[r2SCAN+rVV10] orthorhombic RbY2CuTe4 (space group Cmcm): unit cell volume (Z = 4) = 1013 Å³
[PET-OMAD-S (machine-learned potential)] Ga4AsSb3 (space group I-42m): unit cell volume = 431.0 Å³, number of formula units Z = 2
[GGA-PBEsol] rhombohedral Hg3Be4S3Te4 (space group R3m): unit-cell volume (hexagonal axes, 42 atoms) = 980.0 Å³, volume per atom = 23.33 Å³
[GGA-PBEsol] rhombohedral Pb3ZnSnS5 (space group R3m): unit cell volume (hexagonal axes, 30 atoms) = 693.9 Å³
[GGA-PBE] rhombohedral Zr2CoAl3 (space group R-3m): volume of the conventional unit cell (hexagonal axes, Z = 3) = 299.0 Å³
[r2SCAN+rVV10] monoclinic C15H9NO3 (space group P21): volume of the conventional unit cell = 563.9 Å³, number of formula units Z = 2
[GGA-PBE] MnIr2 (space group Pnma): cell volume = 163.9 Å³, number of atoms in the cell = 12
[SCAN+rVV10] Tl2PtBr5Cl (space group I4mm): volume of the unit cell = 515.7 Å³, number of formula units Z = 2
[DFT-LDA] triclinic C4H12F4O2S2Sn2 (space group P-1): unit cell volume = 266.9 Å³, number of atoms in the cell = 26
[PBEsol+D3(BJ)] rhombohedral LuAl3O6 (space group R3): unit cell volume (hexagonal axes, 30 atoms) = 282.5 Å³
[r2SCAN+rVV10] trigonal CaY2Te3 (space group P-3m1): cell volume = 178.9 Å³, number of formula units Z = 1
[r2SCAN+rVV10] rhombohedral V2WCr2 (space group R-3m): unit cell volume (hexagonal axes, Z = 3) = 193.1 Å³
[GGA-PBEsol] orthorhombic LaPd2Ga (space group Pnma): cell volume V (16 atoms) = 307.2 Å³
[r2SCAN+rVV10] monoclinic NiSnTe4 (space group P2/m): cell volume (Z = 1) = 161.6 Å³
[r²SCAN] XA-type Fe2CoSi: volume of the unit cell (Z = 4) = 172.5 Å³
[r²SCAN] cubic Ca3MgO (space group Pm-3m): unit cell volume = 122.0 Å³, number of atoms in the cell = 5
[MACE-MPA-0 (machine-learned potential)] triclinic MnFe4 (space group P-1): cell volume (Z = 1) = 57.64 Å³
[r²SCAN] monoclinic ordered MgSb1.5As0.5 (space group C2): unit cell volume = 352.2 Å³, number of atoms in the cell = 12, volume per atom = 29.35 Å³
[r²SCAN] Gd2OsAg (space group Fm-3m): volume of the unit cell (16 atoms) = 348.5 Å³, volume per atom = 21.78 Å³
[SevenNet-0 (machine-learned potential)] wurtzite Si0.5Ge0.5: unit cell volume (4 atoms) = 88.27 Å³
[r2SCAN+rVV10] orthorhombic PbPoO3 (space group Pna21): unit cell volume (Z = 4) = 330.8 Å³, volume per atom = 16.54 Å³
[GGA-PBEsol] Hf2CuGe4 (space group Cmcm): conventional cell volume (Z = 4) = 461.2 Å³
[r2SCAN+U] Mo8O23 (space group P2/c): volume of the conventional unit cell (Z = 2) = 888.5 Å³
[PET-OMat-S (machine-learned potential)] KSrH3 (space group Pm-3m): volume of the conventional unit cell (Z = 1) = 98.72 Å³